{"compound": "Ba3AlO", "space_group": "Pm-3m, No. 221", "method": "r2SCAN+rVV10", "elastic constant (C11) [GPa]": 55.0, "elastic constant (C12) [GPa]": 27.4, "elastic constant (C44) [GPa]": 20.8}
{"compound": "C12H9BrClN3O3", "space_group": "Cc, No. 9", "method": "r2SCAN+rVV10", "elastic constant (C11) [GPa]": 31.6, "elastic constant (C12) [GPa]": 6.4, "elastic constant (C13) [GPa]": 9.6, "elastic constant (C22) [GPa]": 23.4, "elastic constant (C23) [GPa]": 12.3, "elastic constant (C33) [GPa]": 20.7}
{"compound": "K2ReF8", "space_group": "Pnma", "method": "r2SCAN", "elastic constant (C11) [GPa]": 34.8, "elastic constant (C12) [GPa]": 17.3, "elastic constant (C13) [GPa]": 23.3, "elastic constant (C22) [GPa]": 52.5, "elastic constant (C23) [GPa]": 17.3, "elastic constant (C33) [GPa]": 44.2}
{"compound": "CaTi2O2(PO4)2", "space_group": "Fdd2, No. 43", "method": "r2SCAN", "elastic constant (C44) [GPa]": 65.9, "elastic constant (C55) [GPa]": 95.1, "elastic constant (C66) [GPa]": 76.9}
{"compound": "C34H26Co2N8O10", "space_group": "P-1, No. 2", "method": "r2SCAN+rVV10", "elastic constant (C45) [GPa]": -2.6, "elastic constant (C46) [GPa]": -7.1, "elastic constant (C56) [GPa]": 3.5}
{"compound": "La2Pd2Al", "space_group": "C2/c, No. 15", "method": "r2SCAN", "elastic constant (C44) [GPa]": 23.3, "elastic constant (C55) [GPa]": 27.6, "elastic constant (C66) [GPa]": 30.1, "elastic constant (C15) [GPa]": -3.5, "elastic constant (C25) [GPa]": 4.8, "elastic constant (C35) [GPa]": -1.6}
{"compound": "Mg14AlBi", "space_group": "Amm2, No. 38", "method": "r2SCAN", "elastic constant (C44) [GPa]": 19.4, "elastic constant (C55) [GPa]": 16.5, "elastic constant (C66) [GPa]": 14.8}
{"compound": "Li4Ge3SiO10", "space_group": "P1", "method": "r2SCAN", "elastic constant (C45) [GPa]": 0.7, "elastic constant (C46) [GPa]": 0.3, "elastic constant (C56) [GPa]": -0.1}
{"compound": "Nb11Ru", "space_group": "Immm", "method": "r2SCAN", "elastic constant (C44) [GPa]": 27.9, "elastic constant (C55) [GPa]": 65.4, "elastic constant (C66) [GPa]": 20.9}
{"compound": "Ni21In2P6", "space_group": "Fm-3m, No. 225", "method": "r2SCAN", "elastic constant (C11) [GPa]": 281, "elastic constant (C12) [GPa]": 165, "elastic constant (C44) [GPa]": 62.3}
{"compound": "Sr2Pd3Sn", "space_group": "R-3m", "method": "r2SCAN", "elastic constant (C11) [GPa]": 117, "elastic constant (C12) [GPa]": 42.6, "elastic constant (C13) [GPa]": 61.7, "elastic constant (C33) [GPa]": 143, "elastic constant (C44) [GPa]": 15.4, "elastic constant (C14) [GPa]": 3.1}
{"compound": "NbFe2Ni8", "space_group": "C2/m, No. 12", "method": "r2SCAN", "elastic constant (C46) [GPa]": 1.4}
{"compound": "Ta2PtAl3", "space_group": "P63/mmc", "method": "r2SCAN", "elastic constant (C11) [GPa]": 342, "elastic constant (C12) [GPa]": 97.0, "elastic constant (C13) [GPa]": 120, "elastic constant (C33) [GPa]": 380, "elastic constant (C44) [GPa]": 118}
{"compound": "MnRh2Pt", "space_group": "P4/mmm, No. 123", "method": "r2SCAN", "elastic constant (C11) [GPa]": 331, "elastic constant (C12) [GPa]": 156, "elastic constant (C13) [GPa]": 177, "elastic constant (C33) [GPa]": 314, "elastic constant (C44) [GPa]": 155, "elastic constant (C66) [GPa]": 135}
{"compound": "CaCuPtO4", "space_group": "C2/c, No. 15", "method": "r2SCAN", "elastic constant (C46) [GPa]": -13.7}
{"compound": "C10H8N14Zn", "space_group": "P-1, No. 2", "method": "r2SCAN+rVV10", "elastic constant (C44) [GPa]": 9.7, "elastic constant (C55) [GPa]": 5.6, "elastic constant (C66) [GPa]": 4.3, "elastic constant (C14) [GPa]": -3.1, "elastic constant (C15) [GPa]": 1.7, "elastic constant (C16) [GPa]": -1.2}
{"compound": "Ho3Co2Ge3", "space_group": "Cmcm, No. 63", "method": "r2SCAN", "elastic constant (C44) [GPa]": 61.7, "elastic constant (C55) [GPa]": 67.8, "elastic constant (C66) [GPa]": 76.3}
{"compound": "La2YGa", "space_group": "Cmcm, No. 63", "method": "r2SCAN", "elastic constant (C11) [GPa]": 59.7, "elastic constant (C12) [GPa]": 26.1, "elastic constant (C13) [GPa]": 24.8, "elastic constant (C22) [GPa]": 38.1, "elastic constant (C23) [GPa]": 23.1, "elastic constant (C33) [GPa]": 59.0}
{"compound": "AuCrS4", "space_group": "P2/m", "method": "r2SCAN", "elastic constant (C11) [GPa]": 96.1, "elastic constant (C12) [GPa]": 29.2, "elastic constant (C13) [GPa]": 15.7, "elastic constant (C22) [GPa]": 163, "elastic constant (C23) [GPa]": 35.9, "elastic constant (C33) [GPa]": 86.7}
{"compound": "Ba2CuAu4Ge3", "space_group": "P-4m2", "method": "r2SCAN", "elastic constant (C11) [GPa]": 125, "elastic constant (C12) [GPa]": 37.1, "elastic constant (C13) [GPa]": 62.1, "elastic constant (C33) [GPa]": 105, "elastic constant (C44) [GPa]": 33.7, "elastic constant (C66) [GPa]": 16.1}
{"compound": "Rb2Mo2O7", "space_group": "Ama2, No. 40", "method": "r2SCAN", "elastic constant (C44) [GPa]": 11.8, "elastic constant (C55) [GPa]": 14.7, "elastic constant (C66) [GPa]": 14.0}
{"compound": "Ag6V2O5(AsO4)2", "space_group": "C2/c", "method": "r2SCAN", "elastic constant (C44) [GPa]": 12.5, "elastic constant (C55) [GPa]": 25.3, "elastic constant (C66) [GPa]": 13.5, "elastic constant (C15) [GPa]": -11.6, "elastic constant (C25) [GPa]": -1.4, "elastic constant (C35) [GPa]": -25.6}
{"compound": "Ni3Ir", "space_group": "Pmmn", "method": "r2SCAN", "elastic constant (C44) [GPa]": 91.7, "elastic constant (C55) [GPa]": 51.2, "elastic constant (C66) [GPa]": 61.0}
{"compound": "Y2ScCu4Si4", "space_group": "Immm, No. 71", "method": "r2SCAN", "elastic constant (C11) [GPa]": 232, "elastic constant (C12) [GPa]": 74.3, "elastic constant (C13) [GPa]": 57.8, "elastic constant (C22) [GPa]": 207, "elastic constant (C23) [GPa]": 58.5, "elastic constant (C33) [GPa]": 235}